Within r2SCAN+rVV10, Nb2PtS2Se4 (C2/m) is found to have a states at Fermi level with spin-orbit coupling of 0.16 per eV per atom.